Calculated properties

r2SCAN predicts that TaInO2 [P-1] has a total magnetic moment of 0.00 μB per formula unit.
HSE06 predicts that Mo2S3 [P21/m] has a total magnetic moment of 0.37 μB per formula unit.
r2SCAN gives PaCu2Ba2S5 [C2/m] a total magnetic moment of 0.00 μB per formula unit.
r2SCAN gives Sc6Y2O [I4/mmm] a total magnetic moment of 0.00 μB per formula unit.
PBEsol gives CrLaAsS [P4/nmm] a total magnetic moment of 0.00 μB per formula unit.
r2SCAN predicts that Ga4Co3Mn [P4/mmm] has a total magnetic moment of 2.17 μB per formula unit.
r2SCAN+rVV10 predicts that CrAg2Cs2S4 [P42/mcm] (remark: the magnetic order is undecided) has a total magnetic moment of 2.00 μB per formula unit.
PBE predicts that SrMgPd [Pnma] has a total magnetic moment of 0.00 μB per formula unit.
r2SCAN predicts that CdSr3NaAsS3 [R3m] has a total magnetic moment of 0.00 μB per formula unit.
r2SCAN predicts that MgK2F4 [I4/mmm] has a total magnetic moment of 0.00 μB per formula unit.
PBE gives LiNa5O3 [P-1] a total magnetic moment of 0.00 μB per formula unit.
PBEsol gives Ni2MgEr2 [Cmmm] (remark: 4f moments left out) a total magnetic moment of 0.00 μB per formula unit.
r2SCAN gives In3Hg4 [P-1] a total magnetic moment of 0.00 μB per formula unit.
r2SCAN gives gupeiite (triiron silicide) a total magnetic moment of 6.67 μB per formula unit.
r2SCAN predicts that SnGe4O9 [C2] has a total magnetic moment of 0.00 μB per formula unit.
r2SCAN gives HgTi2C [P-3m1] a total magnetic moment of 0.00 μB per formula unit.
r2SCAN+rVV10 predicts that IrNiBa2 [R3m] has a total magnetic moment of 0.66 μB per formula unit.
r2SCAN predicts that CoRh2Zn [Fm-3m] has a total magnetic moment of 3.85 μB per formula unit.
LDA gives Bi2MnTe4 [R-3m] (remark: other calculations of this phase find no net moment) a total magnetic moment of 4.94 μB per formula unit.
BEEF-vdW gives InFeSc [I4mm] (remark: another spin order may be lower) a total magnetic moment of 1.07 μB per formula unit.
r2SCAN gives CrLi3Cs2O4 [Ibam] a total magnetic moment of 0.00 μB per formula unit.
r2SCAN+U predicts that ZrV2O6 [Cm] has a total magnetic moment of 0.00 μB per formula unit.
r2SCAN predicts that NiCoW2Si2 [R-3m] (remark: another spin order may be lower) has a total magnetic moment of 1.62 μB per formula unit.
r2SCAN predicts that Sc17B36Sb [R-3m] has a total magnetic moment of 0.00 μB per formula unit.
r2SCAN predicts that BiLa4Te3 [I4/mmm] has a total magnetic moment of 0.00 μB per formula unit.
PBEsol gives NiMnTe2 [P-3m1] a total magnetic moment of 3.22 μB per formula unit.
PBEsol predicts that Ti7TeO16 [Cm] has a total magnetic moment of 0.00 μB per formula unit.
PBE gives LiMgRh3Cd [P-6] a total magnetic moment of 0.00 μB per formula unit.
r2SCAN+rVV10 predicts that Sc5RbTe8 [C2/m] has a total magnetic moment of 0.00 μB per formula unit.
HSE06 predicts that Li2TlAlS4 [I-4] has a total magnetic moment of 0.00 μB per formula unit.
r2SCAN+rVV10 gives NiSO4·H2O [C2/c] a total magnetic moment of 0.00 μB per formula unit.
HSE06 predicts that lead chlorofluoride [P42/mmc] has a total magnetic moment of 0.00 μB per formula unit.